Q: What does AM05 give for CoGaGe (Pnma) (remark: doubtful: it includes the strain energy of another functional's geometry)?
A: The ΔHf is -0.26 eV per atom.

Task: estimate the r2SCAN+U+rVV10 result for MnThI6 (P-31m).
Answer: ΔHf -1.15 eV per atom

Q: What does DFT-r2SCAN give for monoclinic potassium chromium tin sulfide KCrSnS4 (Pm, monoclinic)?
A: The ΔHf is -1.00 eV per atom.

Task: estimate the DFT-r2SCAN result for orthorhombic strontium yttrium oxide SrY2O4 (Pnma, orthorhombic).
Answer: ΔHf -3.64 eV per atom

Task: estimate the DFT-r2SCAN result for tetragonal lanthanum rhodium aluminum silicide LaRhAl4Si2 (P4/mmm, tetragonal).
Answer: ΔHf -0.68 eV per atom

Task: estimate the DFT-HSE06 result for Sc3Pd2Zn (P4/mmm) (remark: doubtful: it includes the strain energy of another functional's geometry).
Answer: ΔHf -0.84 eV per atom

Task: estimate the DFT-r2SCAN result for tetragonal W-Cr compound W4Cr (I4/m, tetragonal).
Answer: ΔHf 0.10 eV per atom

Q: What does DFT-r2SCAN give for orthorhombic Ti-Mo-Ga compound TiMo4Ga2 (Pmm2, orthorhombic)?
A: The ΔHf is -0.27 eV per atom.

Task: estimate the vdW-DF2 result for tetragonal Mn2Sb (P4/nmm).
Answer: ΔHf 0.16 eV per atom
In the lab, Mn2Sb (P4/nmm) shows a formation enthalpy of -7.8 kcal/mol (298 K).

Task: estimate the WC result for orthorhombic Rb2Pt3Se2S2 (Fmm2, orthorhombic) (superlattice with 1/1 periodicity) (remark: doubtful: it includes the strain energy of another functional's geometry).
Answer: ΔHf -0.69 eV per atom

Task: estimate the DFT-PBE result for beta-K3AlF6.
Answer: ΔHf -3.16 eV per atom
In the lab, K3AlF6 (I41/a) shows a formation enthalpy of -795 kcal/mol (298 K).

Task: estimate the DFT-r2SCAN result for orthorhombic praseodymium nickel germanide Pr3Ni4Ge4 (Immm, orthorhombic).
Answer: ΔHf -0.66 eV per atom

Task: estimate the DFT-PBEsol result for tetragonal Pd-Al compound Pd8Al (I4/mmm, tetragonal).
Answer: ΔHf -0.31 eV per atom

Task: estimate the LAK result for monoclinic aluminum niobium oxide AlNbO4 (C2/c, monoclinic) (remark: doubtful: it includes the strain energy of another functional's geometry).
Answer: ΔHf -3.09 eV per atom

Task: estimate the DFT-r2SCAN result for monoclinic yttrium tungsten aluminum carbide Y4W2Al3C3 (C2/c, monoclinic).
Answer: ΔHf -0.41 eV per atom

Q: What does MS-PBEl give for In6N3P2As (Pmm2)?
A: The ΔHf is 0.36 eV per atom.

Task: estimate the MS0 result for Sc4Pd5Ag (P4/mmm) (remark: doubtful: it includes the strain energy of another functional's geometry).
Answer: ΔHf -0.85 eV per atom

Task: estimate the DFT-PBEsol result for tetragonal RaAgSF (P4/nmm, tetragonal).
Answer: ΔHf -2.00 eV per atom

Task: estimate the DFT-r2SCAN result for orthorhombic ordered TiTa0.5Nb0.5 (Cmcm, orthorhombic).
Answer: ΔHf 0.06 eV per atom

Q: What does DFT-r2SCAN give for orthorhombic SrNi2AsN (Cmcm, orthorhombic)?
A: The ΔHf is -0.52 eV per atom.

Task: estimate the DFT-HSE06 result for rhombohedral YAlCO (R-3m, rhombohedral).
Answer: ΔHf -1.78 eV per atom

Task: estimate the r2SCAN+rVV10 result for Cs4Ag6S5 (P31m).
Answer: ΔHf -0.67 eV per atom

Task: estimate the DFT-r2SCAN result for CoRuAl2 (P4/mmm).
Answer: ΔHf -0.63 eV per atom

Task: estimate the DFT-HSE06 result for Sc2GeN (P63/mmc).
Answer: ΔHf -1.41 eV per atom